{"compound": "Mg5Ag4Ga", "space_group": "P4/mmm, no. 123", "method": "r2SCAN", "formation enthalpy [eV atom⁻¹]": -0.2}
{"compound": "amorphous InSnAlMgOx (In:Sn:Al:Mg = 33:28:24:15)", "method": "r²SCAN+rVV10", "remark": "a learned potential made the glass", "mass density (ρ) [g/cm³]": 5.639, "E [GPa]": 119.149, "average cation coordination": 5.366, "average bond distance [Å]": 2.044, "formation energy relative to the pure elements [eV atom⁻¹]": -2.244}
{"compound": "HfTiMoZn", "space_group": "P4mm, no. 99", "method": "PET-OMat-S (machine-learned potential)", "elastic stiffness coefficient c44 [GPa]": 23.20, "Poisson's ratio νH in the Hill approximation": 0.371, "polycrystalline longitudinal sound velocity [km s⁻¹]": 4.182, "vt (polycrystal) [km s⁻¹]": 1.891, "elastic Debye temperature θD [K]": 245.7}
{"compound": "wurtzite AlN", "system": "migration of the Ni interstitial, doubly positive, unpaired electrons: 2", "method": "r2SCAN", "remark": "this method missed its lab check", "diffusion barrier in the (0 0 1) plane [eV]": 1.84}